Calculated properties

zinc nickel oxide ZnNiO₂ (space group Fd3̄m, #227) by r2SCAN+U => total spin moment per formula unit 0.00 μB
intermetallic Co₂PtMn (space group Pmmm, #47) by DFT-PBEsol (remark: not the ground state; doubtful) => net magnetic moment 3.36 μB per formula unit
lithium vanadium sulfide Li₂VS₂ (space group P4̄m2, #115) by DFT-PBE (remark: another spin order may be lower) => net magnetic moment 2.98 μB per formula unit
thallium plutonium zirconium sulfide Tl₃Pu₂ZrS₆ (space group C2/m, #12) by r2SCAN+rVV10 => magnetic moment per formula unit 11.00 μB
HfCrCN (space group P4/mmm, #123) by DFT-PBE (remark: another spin order may be lower) => magnetic moment per formula unit 2.20 μB
thallium gadolinium bromide Tl₃GdBr₆ (space group C2, #5) by r2SCAN+rVV10 (remark: the magnetic order is undecided) => total spin moment 7.0 μB per formula unit
Y2CoCrO6 (space group P21/c) by DFT (r2SCAN) => magnetic moment per formula unit 3.0 μB
Ba2Rh9Cd2In6 (space group R-3m) by DFT (r2SCAN) => net magnetic moment 0.00 μB/formula unit
hafnium chromium nitride HfCr₂N₃ (space group I4/mmm, #139) by DFT-PBEsol (remark: another spin order may be lower) => net magnetic moment 5.30 μB per formula unit
cerium iridium aluminum silicide CeIr₂AlSi (space group P4/nmm, #129) by DFT-PBE => total magnetization per formula unit 0.71 μB
lead mercury fluoride PbHgF₆ (space group Amm2, #38) by DFT (r2SCAN) => total magnetic moment per formula unit 0.00 μB
francium lithium bismuth telluride Fr₂Li₁₁Bi₃Te₂ (space group R3m, #160) by r2SCAN+D4 => total magnetic moment per formula unit 0.00 μB
LiGdMo2O8 (space group P2/c) by r2SCAN+U (remark: the magnetic order is undecided) => net moment 0.00 μB/formula unit
intermetallic CoNi (space group Pm3̄m, #221) by DFT (LDA) => total magnetic moment per formula unit 2.21 μB
LiBiOTe (space group P4/nmm) by hybrid DFT (HSE06) => net magnetic moment 0.00 μB/formula unit
LiMoO3 (space group Cc) by r2SCAN+U (remark: the magnetic order is undecided) => net magnetisation 0.00 μB per formula unit